DFT results

Calculations on RbZn4As3 (rubidium zinc arsenide) [P4/mmm] with DFT-r2SCAN yield a share of the lattice thermal conductivity that is tunnelling between modes in r2SCAN at 300 K of 11 %, a mean width of the phonons, as a share of their frequency, in r2SCAN at 300 K of 6.4 %, a lattice thermal conductivity in its best direction at 300 K by the Boltzmann equation in r2SCAN of 2.00 W/(m K), a free path beyond which half of the heat is carried at 300 K by the Boltzmann equation in r2SCAN of 9.5 nm, a mean lattice thermal conductivity with one isotope of each element at 300 K by the Boltzmann equation in r2SCAN of 1.52 W/(m K) and a share of the heat-carrying phonons' scattering that is by four-phonon collisions at 300 K by the Boltzmann equation in r2SCAN of 16 %.